At the HSE06 level, Cs$_{2}$NaTlI$_{4}$ in P2/m shows a calculated direct gap E$_{g}$^dir of 4.18 eV, a calculated E$_{g}$ (with SOC) of 3.69 eV and a calculated direct band gap with SOC of 3.83 eV. At the r²SCAN level, Ni$_{5}$In$_{3}$Ge$_{2}$ in Cmcm shows an interband part of Im ε(ω) at a photon energy of 3 eV of 12 and an interband part of Im ε(ω) at a photon energy of 5 eV of 12. At the r2SCAN+rVV10 shifted to the HSE06 gap level, TlTeF5 in Pnma shows a zero-frequency electronic refractive index of 1.73, an optical permittivity ε$_{opt}$ of 2.99, a real refractive index (589 nm) of 1.76, an optical anisotropy Δn in the long-wavelength limit of 0.055, an optical birefringence at 589 nm of 0.058 and an Abbe no. of 37. At the r²SCAN level, the (100) facet of YRuGa$_{3}$ in Pm$\bar{3}$m (terminated by 4 Ga, with YRu$_{2}$ beneath and, on the other side, Y$_{2}$RuGa-terminated, with 4 Ga beneath) shows a γ$_{avg}$ of 1.51 J m⁻² and an average isotropic surface stress (positive = tensile) of 1.4 N/m. At the r²SCAN level, the (3$\bar{1}$$\bar{2}$1) facet of Sc$_{2}$Zr$_{5}$O$_{13}$ in R3 shows a surface energy σ of 1.33 J m⁻². At the r2SCAN+U and HSE06 level, MnO2 in P42/m shows an optical permittivity ε$_{opt}$ of 5.09, an ionic contribution to the dielectric constant of 5.46, a refractive index (RI) of 2.26, a birefringence of 0.387, a below-gap reflectance of 0.149 and a clamped-ion polarisability of 5.74 Å³ per formula unit. Measurements on MnO2 (phase not stated) find a refractive index of 2.25 (at 589 nm). According to r2SCAN+U, CoSb(PO$_{4}$)$_{2}$ in P$\bar{1}$ has an electron effective mass for density of states calculations of 1.3 m_0, an effective DOS N$_{c}$ (T = 300 K) of 3.6e+19 cm⁻³, a CB1–CB2 separation within the CBM spin channel of 0.40 eV, an E$_{CBM}$(opposite spin) − E$_{CBM}$ of 0.02 eV, an effective mass (holes) of 15 m_0 and a density-of-states mass m$_{d}$* for holes of 11 m_0. According to r²SCAN, 193Ir Mössbauer spectroscopy of NiRh$_{2}$Ir$_{3}$ in C2/c has an average Mössbauer isomer shift (IS) referenced to iridium metal of 0.51 mm/s.